DFT results

Task: estimate the r2SCAN+rVV10 with HSE06 band edges result for the cubic Rb2S(110)/tetragonal CuGaS2(110) interface.
Answer: band offset VBM(Rb2S) − VBM(CuGaS2) -0.720 eV and band offset CBM(Rb2S) − CBM(CuGaS2) 0.0565 eV

Q: What does r2SCAN give for Rb3Na2CuF9 (P-3m1)?
A: The mean Bader atomic volume of rubidium is 23.8 Å^3, the mean Bader atomic volume of sodium is 7.5 Å^3, the mean Bader atomic volume of copper is 6.8 Å^3 and the mean Bader atomic volume of fluorine is 14.9 Å^3.

Task: estimate the r2SCAN+U result for olivine CoPO4 (at 600 K).
Answer: ω at 50% κ_ph accumulation 72 cm⁻¹ and ω at 90% κ_ph accumulation 200 cm⁻¹

Q: What does mBEEF give for Br (I-43m)?
A: The conduction-band effective mass is 0.89 mₑ.

Task: estimate the PBEsol+SOC result for a (100) slab of DyRuAsO (P4/nmm, No. 129) (4.0 Å film).
Answer: magnetic moment 1.23 μB per atom

Q: What does r2SCAN with HSE06 band edges give for a gallium-on-calcium antisite (GaCa) in Ca3Ga2N4 (C2/c, No. 15) (site 4e at 0 0.1 0.25, in the growth that favours it most)?
A: The formation energy with the Fermi level at midgap is 2.15 eV.

Q: What does r2SCAN give for Sr2BiIrO6 (R-3, No. 148)?
A: The principal EFG component V_zz at the O site is 9.28 ×10²¹ V/m², the O-site field-gradient asymmetry parameter is 0.26, the magnitude of C_Q(O) is 5.74 MHz and the highest O NQR frequency is 1.70 MHz.

Task: estimate the HSE06 with spin–orbit coupling result for electrons in ZnInAsTe (R3m).
Answer: thermoelectric power at 900 K and a carrier density of 1e+18 cm⁻³ -306 μV K⁻¹ and thermoelectric power at 900 K and a carrier density of 1e+19 cm⁻³ -140 μV K⁻¹